{"formula": "W2S3Se", "sg": "P1", "case": "Cl substituting for S (site 2 of 3), 1 in 18", "xc": "DFT-LDA", "remark": "doubtful: it includes the strain energy of another functional's geometry", "substitution energy [eV]": 1.31}
{"formula": "Ni₃MoO₆", "sg": "R3, #146", "xc": "r2SCAN+U", "bulk elastic modulus [GPa]": 172}
{"formula": "Sr₂AgSn₃", "sg": "Pmm2, #25", "xc": "r2SCAN meta-GGA", "unscreened Drude plasma frequency ħω_p [eV]": 2.89, "minimum Drude plasma frequency over polarization directions [eV]": 2.16, "lowest plasmon excitation energy [eV]": 11.08, "opaque-surface solar absorptance α_sol [%]": 53, "fraction of daylight transmitted by a 10-nm-thick film [%]": 24, "spectral width of the hyperbolic regime [eV]": 0.00}
{"formula": "Be₂CuInTe₄", "sg": "I-42m, #121", "xc": "PET-OMat-S (machine-learned potential)", "wavenumber of the lowest-lying optical phonon at the Brillouin zone centre (negative if imaginary) [cm^-1]": 73.28}
{"formula": "AmS₂I₂", "sg": "P-1, #2", "xc": "r2SCAN+rVV10", "magnitude of the Am spin magnetic moment with spin-orbit coupling [μ_B]": 5.55, "magnitude of the S spin magnetic moment with spin-orbit coupling [μ_B]": 0.18}
{"formula": "CePdI₆", "sg": "P-31m, #162", "xc": "r2SCAN+rVV10", "energy offset ΔE to the next same-spin valence band [eV]": 0.00}
{"formula": "RbTlCO₃", "sg": "C2/m, #12", "xc": "r2SCAN with spin–orbit coupling", "energy separation of the spin-split valence bands [meV]": 0.00, "linear-in-k valence-band spin-splitting parameter [eV Å]": 0.00, "spin splitting of the conduction band [meV]": 0.00, "SOC-induced spin-splitting parameter α (conduction band) [eV Å]": 0.00}
{"formula": "Al₂VS₄", "sg": "C2/m, #12", "xc": "r2SCAN meta-GGA", "site-averaged V spin moment (incl. induced contributions) [μ_B]": 2.86}
{"formula": "AuSbSe", "sg": "Pca2₁, #29", "xc": "HSE06 hybrid DFT", "theoretical E_gap [eV]": 0.72}
{"formula": "CsCl-type YbRh", "xc": "r2SCAN meta-GGA", "vibrational Helmholtz energy A_vib at 50 K [meV per atom]": 19, "vibrational Helmholtz energy A_vib at 100 K [meV per atom]": 13, "vibrational Helmholtz energy A_vib at 200 K [meV per atom]": -14, "vibrational Helmholtz energy A_vib at 298 K [meV per atom]": -53, "vibrational Helmholtz energy A_vib at 600 K [meV per atom]": -216, "vibrational Helmholtz energy A_vib at 1000 K [meV per atom]": -493}
{"formula": "Ge₂SeTe", "sg": "Pmc2₁, #26", "case": "2D sheet, 2-layer stack", "xc": "rev-vdW-DF2", "remark": "doubtful", "surface electron affinity χ [eV]": 3.86}
{"formula": "LiMgCl₂Br", "sg": "P2₁/m, #11", "case": "(0 1 0) surface, film thickness 9.4 Å", "xc": "r2SCAN+D3(BJ)", "specific surface energy [J/m²]": 0.41}
{"formula": "KBaYBr₆", "sg": "P-31c, #163", "xc": "r2SCAN+rVV10", "occupation n_3p per K atom": 6.0, "centre of gravity of the occupied K 3p states with respect to the top of the valence band [eV]": -11.79, "occupation n_5p per Ba atom": 6.0, "centre of gravity of the occupied Ba 5p states with respect to the top of the valence band [eV]": -11.13, "occupation n_4d per Y atom": 1.7, "occupation n_4p per Br atom": 5.6}
{"formula": "Li₂VTeO₆", "sg": "Pnn2, #34", "xc": "HSE06 hybrid DFT", "theoretical E_gap [eV]": 2.54}
{"formula": "KNaZnP₂O₇", "sg": "P2₁/c, #14", "xc": "r2SCAN meta-GGA", "Na quadrupolar coupling magnitude [MHz]": 2.13, "highest Na NQR frequency [MHz]": 1.22, "zinc electric field gradient (Vzz) [×10²¹ V/m²]": -2.43, "EFG asymmetry parameter η at the Zn site": 0.38, "Zn quadrupolar coupling magnitude [MHz]": 7.17, "highest Zn NQR frequency [MHz]": 2.09}
{"formula": "Co4Ni8Cu", "sg": "C2/m", "case": "(100) surface, 3.9 Å film", "xc": "DFT (PBEsol)", "electronic density of states near the Fermi level (within about 0.2 eV) [states/eV per atom]": 1.436, "spin polarisation in the vicinity of the Fermi level [%]": -79.56, "highest spin moment of any atom [μ_B]": 1.973}
{"formula": "CaBiO₃", "sg": "R3, #146", "xc": "r2SCAN meta-GGA", "Ca-projected mean phonon frequency [cm^-1]": 220, "Bi-projected mean phonon frequency [cm^-1]": 126, "O-projected mean phonon frequency [cm^-1]": 347}
{"formula": "CaAs₂Se₄", "sg": "C2/c, #15", "xc": "r2SCAN meta-GGA", "total magnetic moment per atom [μ_B/atom]": 0.00}
{"formula": "IrPdO₂", "sg": "R-3m, #166", "xc": "r2SCAN meta-GGA", "ΔHf [eV atom⁻¹]": -0.50}
{"formula": "Y₂MgSi₂", "sg": "P4/mbm, #127", "case": "(2 0 1) surface, Si-terminated, with Y beneath", "xc": "r2SCAN meta-GGA", "mean of the two principal surface stresses (tension positive) [N/m]": 1.0}
{"formula": "Mg₂TeS", "sg": "P3m1, #156", "case": "substitutional fluorine on the tellurium site (FTe)", "xc": "DD-RSH-CAM", "E(+/-) - E_VBM [eV]": 2.63, "E_CBM - E(+/-) [eV]": 0.46}
{"formula": "Mn₈CoNi₃Al₄", "sg": "P-43m, #215", "xc": "r2SCAN meta-GGA", "total magnetic moment per atom [μ_B/atom]": 0.23}
{"formula": "KNbO₃", "sg": "Amm2, #38", "case": "pressurized to 2.5 GPa", "xc": "HSE06+BSE", "binding energy of the first direct exciton [eV]": 0.391, "energy of the first bright exciton [eV]": 3.983, "589 nm refractive index with excitonic contributions included": 2.348, "experiment": "KNbO3 (Amm2) at ambient pressure: refractive index = 2.2 (single crystal, at 633 nm)"}
{"formula": "Li₂In₃Sn₃", "sg": "Imm2, #44", "case": "(1 1 0) surface", "xc": "r2SCAN meta-GGA", "vacuum work function [eV]": 3.80}